DFT results

Formula & Space group & Method & Result \\
\hline
PbSiF6 & R-3m & r2SCAN meta-GGA & formation energy relative to the convex hull 0.0 meV per atom; cohesive energy 4.75 eV per atom; volumetric mass density 6.01 g cm⁻³; formation energy with SOC -3.102 eV per atom \\
VMgAgO$_4$ & I-4 & r2SCAN meta-GGA & V$_{zz}$(Ag) 4.59 ×10²¹ V/m²; (V$_{xx}$ − V$_{yy}$)/V$_{zz}$ at the Ag site 0.00; V$_{zz}$(Mg) 0.57 ×10²¹ V/m²; (V$_{xx}$ − V$_{yy}$)/V$_{zz}$ at the Mg site 0.00; Mg quadrupolar coupling constant C$_Q$ (absolute value) 2.75 MHz; highest ν$_{NQR}$(Mg) 0.826 MHz \\